r2SCAN gives orthorhombic Nb<sub>2</sub>MoMn (space group Pmma) a N_4d(E<sub>F</sub>) of Nb in states/(eV·Nb atom) of 0.46, a N_4d(E<sub>F</sub>) of Mo in states/(eV·Mo atom) of 0.35 and a N_3d(E<sub>F</sub>) of Mn in states/(eV·Mn atom) of 0.67.

r2SCAN predicts that Sc3AsP2 (space group P-3m1) has a N_3d(E<sub>F</sub>) of Sc in states/(eV·Sc atom) of 0.13, a N_4s(E<sub>F</sub>) of As in states/(eV·As atom) of 0.00, a N_4p(E<sub>F</sub>) of As in states/(eV·As atom) of 0.098 and a N_3p(E<sub>F</sub>) of P in states/(eV·P atom) of 0.072.

r2SCAN predicts that Ni15IrZn4 (space group P4/mmm) has a N_3d(E<sub>F</sub>) of Ni in states/(eV·Ni atom) of 0.72, a N_5d(E<sub>F</sub>) of Ir in states/(eV·Ir atom) of 0.88 and a N_3d(E<sub>F</sub>) of Zn in states/(eV·Zn atom) of 0.018.

r2SCAN gives trigonal Rh<sub>2</sub>Ir<sub>2</sub>Cu (space group P-3m1) a N_4d(E<sub>F</sub>) of Rh in states/(eV·Rh atom) of 1.80, a N_5d(E<sub>F</sub>) of Ir in states/(eV·Ir atom) of 1.26 and a N_3d(E<sub>F</sub>) of Cu in states/(eV·Cu atom) of 0.36.